When HfPd3Pt4 (#71) is calculated with DFT (r2SCAN), the density of states at the Fermi energy including spin-orbit interaction is 0.66 per eV per atom.